DFT results

| crystal | symmetry | case | functional | result |
|---|---|---|---|---|
| BaAl4Se7 | Pc, no. 7 | - | optB86b-vdW | a 7.666 Å; b lattice parameter 6.535 Å; unit-cell parameter c 14.709 Å; lattice angle β 121.22 ° |
| Co2AgS4 | Fd-3m, no. 227 | P = 7.5 GPa | r2SCAN | a 9.513 Å; density 5.462 g/cm3; nearest-neighbor distance averaged over all atoms 2.241 Å; shortest S–X distance (X in the first shell) 2.223 Å; longest center-to-vertex distance in the S coordination polyhedron 2.351 Å; relative volume variation -5.655 % |
| ZrCoNiSi2 | I-4m2, no. 119 | +2% [001] uniaxial strain | r2SCAN | a 3.735 Å; unit-cell parameter c 9.782 Å; density 6.449 g/cm3; nearest-neighbor distance averaged over all atoms 2.381 Å; shortest Ni–X distance (X in the first shell) 2.252 Å; longest center-to-vertex distance in the Ni coordination polyhedron 2.252 Å |
| Zn4SeS2Te | Cm | - | HSE06 | a 14.88 Å; b lattice parameter 4.013 Å; unit-cell parameter c 6.939 Å; density 4.819 g/cm3; nearest-neighbor distance averaged over all atoms 2.406 Å; interaxial angle β in the conventional cell 117.8 ° |
| LaYCrN4 | P2_1/m, no. 11 | - | r2SCAN | a 5.571 Å; b lattice parameter 5.532 Å; unit-cell parameter c 6.915 Å; density 5.509 g/cm3; nearest-neighbor distance averaged over all atoms 1.932 Å; interaxial angle β in the conventional cell 108.2 ° |
| Cd2SiS4 | I-42m, no. 121 | - | r2SCAN | a 5.978 Å; unit-cell parameter c 9.706 Å; density 3.650 g/cm3; nearest-neighbor distance averaged over all atoms 2.248 Å; shortest Si–X distance (X in the first shell) 2.130 Å; longest center-to-vertex distance in the Si coordination polyhedron 2.130 Å |
| Mn6NiBi2 | P-62m | - | r2SCAN | a 7.509 Å; unit-cell parameter c 3.446 Å; density 7.956 g/cm3; nearest-neighbor distance averaged over all atoms 2.600 Å; shortest Mn–X distance (X in the first shell) 2.469 Å; longest center-to-vertex distance in the Mn coordination polyhedron 2.548 Å |
| Ba3SrTaNbO9 | P3m1, no. 156 | +1% (0001) biaxial strain | HSE06 | a 5.997 Å; unit-cell parameter c 7.579 Å; density 6.453 g/cm3; nearest-neighbor distance averaged over all atoms 2.167 Å; shortest Ba–X distance (X in the first shell) 2.841 Å; longest center-to-vertex distance in the Ba coordination polyhedron 3.001 Å |